First-principles data

| Compound | Symmetry | Functional | Remark | Result |
|---|---|---|---|---|
| In$_4$Ga$_3$As$_7$ | R3m | PBE | - | conventional cell volume (hexagonal axes) 1140 Å³; number of formula units Z 3 |
| Hg3O2Cl2 | P21/c | r2SCAN | - | conventional cell volume (Z = 2) 277.6 Å³ |
| VSSe | P6$_3$mc | r2SCAN+rVV10 | not the ground state; doubtful | conventional cell volume (6 atoms) 111.7 Å³ |
| hexagonal InN | - | PBEsol | - | conventional cell volume (4 atoms) 61.90 Å³ |
| Ac2Te3S2 | Cmmm | r2SCAN | - | conventional cell volume 855.7 Å³; number of formula units Z 4 |
| SrAuP | I$\bar{4}$m2 | LDA | - | conventional cell volume (Z = 4) 266.2 Å³ |
| TlSnF$_3$ | Pm$\bar{3}$m | PBE | - | conventional cell volume 104.7 Å³; number of formula units Z 1 |
| Pd3PtAl8 | Pm-3m | r2SCAN | - | conventional cell volume 205.2 Å³; number of formula units Z 1 |